Calculated properties

amorphous Zr0.9Hf0.1O2 on 4H-SiC was studied in r²SCAN with hybrid band edges (remark: a learned potential made the glass), where its valence band offset (VBO, barrier for holes) equals 2.033 eV.

amorphous Si0.6Hf0.4O1.45N0.36 on GaN was studied in r²SCAN with hybrid band edges (remark: a learned potential made the glass), where its valence band offset (VBO, barrier for holes) equals 0.50 eV.